Computed values

Within r2SCAN meta-GGA, Ba3Au2Al4 in C2/m is found to have a plasma frequency of 2.76 eV, a root-mean-square Fermi velocity of 3.67 ×10⁵ m/s, a ρ0λ product of 26.4 ×10⁻¹⁶ Ω m², a minimum plasma frequency of 1.82 eV, a largest principal plasma frequency of 3.68 eV and a resistivity–mean free path product along the best axis of 16.2 ×10⁻¹⁶ Ω m².

Nb3Se5 in P1 was studied in r2SCAN meta-GGA, where its plasma frequency equals 0.48 eV, its root-mean-square Fermi velocity equals 1.86 ×10⁵ m/s, its ρ0λ product equals 428 ×10⁻¹⁶ Ω m², its minimum plasma frequency equals 0.41 eV, its largest principal plasma frequency equals 0.55 eV and its resistivity–mean free path product along the best axis equals 331 ×10⁻¹⁶ Ω m².

LaRh3As2 in C2/m was studied in r2SCAN meta-GGA, where its plasma frequency equals 2.04 eV, its root-mean-square Fermi velocity equals 2.91 ×10⁵ m/s, its ρ0λ product equals 38.2 ×10⁻¹⁶ Ω m², its minimum plasma frequency equals 1.25 eV, its largest principal plasma frequency equals 2.43 eV and its resistivity–mean free path product along the best axis equals 29.2 ×10⁻¹⁶ Ω m².

Within r2SCAN+U, Tl3Pu2Br8 in C2/m is found to have a plasma frequency of 0.40 eV, a root-mean-square Fermi velocity of 0.81 ×10⁵ m/s, a ρ0λ product of 261 ×10⁻¹⁶ Ω m², a minimum plasma frequency of 0.02 eV, a largest principal plasma frequency of 0.69 eV and a resistivity–mean free path product along the best axis of 89.4 ×10⁻¹⁶ Ω m².

In5Sn6 in C2/m was studied in r2SCAN meta-GGA, where its plasma frequency equals 5.36 eV, its root-mean-square Fermi velocity equals 8.59 ×10⁵ m/s, its ρ0λ product equals 15.7 ×10⁻¹⁶ Ω m², its minimum plasma frequency equals 5.19 eV, its largest principal plasma frequency equals 5.48 eV and its resistivity–mean free path product along the best axis equals 15.2 ×10⁻¹⁶ Ω m².

Within r2SCAN meta-GGA, Ca2AgGe3 in Fddd is found to have a plasma frequency of 1.42 eV, a root-mean-square Fermi velocity of 3.06 ×10⁵ m/s, a ρ0λ product of 80.2 ×10⁻¹⁶ Ω m², a minimum plasma frequency of 1.28 eV, a largest principal plasma frequency of 1.52 eV and a resistivity–mean free path product along the best axis of 74.1 ×10⁻¹⁶ Ω m².

C14 W2Co3Si was studied in r2SCAN meta-GGA, where its plasma frequency equals 2.90 eV, its root-mean-square Fermi velocity equals 2.12 ×10⁵ m/s, its ρ0λ product equals 14.0 ×10⁻¹⁶ Ω m², its minimum plasma frequency equals 2.66 eV, its largest principal plasma frequency equals 3.32 eV and its resistivity–mean free path product along the best axis equals 11.3 ×10⁻¹⁶ Ω m².

Within r2SCAN meta-GGA, Y4SbPS2 in P2/m is found to have a plasma frequency of 3.99 eV, a root-mean-square Fermi velocity of 6.54 ×10⁵ m/s, a ρ0λ product of 21.1 ×10⁻¹⁶ Ω m², a minimum plasma frequency of 3.63 eV, a largest principal plasma frequency of 4.34 eV and a resistivity–mean free path product along the best axis of 18.4 ×10⁻¹⁶ Ω m².

Within r2SCAN meta-GGA, NbMnCoPt in Pmmm is found to have a plasma frequency of 4.39 eV, a root-mean-square Fermi velocity of 4.16 ×10⁵ m/s, a ρ0λ product of 12.3 ×10⁻¹⁶ Ω m², a minimum plasma frequency of 3.77 eV, a largest principal plasma frequency of 4.71 eV and a resistivity–mean free path product along the best axis of 10.4 ×10⁻¹⁶ Ω m².

Within r2SCAN meta-GGA, NbV5Ir2 in P-4m2 is found to have a plasma frequency of 3.93 eV, a root-mean-square Fermi velocity of 4.22 ×10⁵ m/s, a ρ0λ product of 13.8 ×10⁻¹⁶ Ω m², a minimum plasma frequency of 3.90 eV, a largest principal plasma frequency of 3.98 eV and a resistivity–mean free path product along the best axis of 13.7 ×10⁻¹⁶ Ω m².

La2IrTe in R3m was studied in r2SCAN+rVV10, where its plasma frequency equals 2.69 eV, its root-mean-square Fermi velocity equals 3.23 ×10⁵ m/s, its ρ0λ product equals 23.1 ×10⁻¹⁶ Ω m², its minimum plasma frequency equals 2.68 eV, its largest principal plasma frequency equals 2.73 eV and its resistivity–mean free path product along the best axis equals 22.7 ×10⁻¹⁶ Ω m².

Ba6PtAu2Zn in R3 was studied in r2SCAN meta-GGA, where its plasma frequency equals 1.71 eV, its root-mean-square Fermi velocity equals 2.77 ×10⁵ m/s, its ρ0λ product equals 49.1 ×10⁻¹⁶ Ω m², its minimum plasma frequency equals 1.59 eV, its largest principal plasma frequency equals 1.93 eV and its resistivity–mean free path product along the best axis equals 40.4 ×10⁻¹⁶ Ω m².